DFT results

At the r2SCAN+rVV10 level, Zr3PtS6Se2 in C2/m shows an orientationally averaged effective hole mass (harmonic average) of 0.423 m₀.